compound	symmetry	functional	result
KLa₈AlTi₃Ta₈O₄₀	P1̄	DFT (r2SCAN)	volume of the unit cell 935.7 Å³; number of formula units Z 1
Sr₄SeS₃	Pm3̄m	DFT (PBEsol)	volume of the unit cell 220.0 Å³; number of formula units Z 1; volume per atom 27.50 Å³
LaTa₃O₉	Pnma	r2SCANh	volume of the unit cell (Z = 4) 630.2 Å³
Lu₂SnAt₂	R3̄m	r2SCAN+rVV10	volume of the unit cell (hexagonal axes, 15 atoms) 521.6 Å³
ordered In₀.₅Al₀.₅N	I4̄2d	SevenNet-0+D3(BJ) (machine-learned potential)	volume of the unit cell (16 atoms) 205.3 Å³
TiTa₂VC₂	Pm	DFT (PBE)	volume of the unit cell (Z = 1) 77.59 Å³
Sn₂AlTaO₆	P4/mmm	revPBE	volume of the unit cell 124.6 Å³; number of formula units Z 1
InAsS₂	R3̄m	AM05	volume of the unit cell (hexagonal axes, Z = 3) 276.2 Å³